DFT results

We ran PBEsol+U on rhombohedral bismuth sodium titanate [R3] ((0001)-plane biaxial strain: +2.4%) and found that its electron band mass is 0.66 mₑ.
When hexagonal Ba₄Sb₂O₉ [P6₃/m] is calculated with DFT-r2SCAN, the electron band mass is 0.44 mₑ.
We ran r²SCAN+rVV10 on triclinic C₁₄H₉IN₂ [P-1] and found that its electron band mass is 5.60 mₑ.
We ran rVV10 on monoclinic Al₃GaTeSe₂S [Pm] (remark: doubtful) and found that its electron band mass is 0.40 mₑ.
We ran r²SCAN+rVV10 on trigonal CsSrTmBr₆ [P312] and found that its electron band mass is 3.70 mₑ.
When monoclinic Na₃PmDy₂Te₆ [C2/m] is calculated with r²SCAN+rVV10, the electron band mass is 0.45 mₑ.
When Ca2AlTaO6 [Fm-3m] (on the lattice of Sr2AlTaO6) is calculated with DFT-r2SCAN, the electron band mass is 0.85 mₑ.
When cubic HfRhBi [F-43m] is calculated with DFT (LDA), the electron band mass is 0.17 mₑ.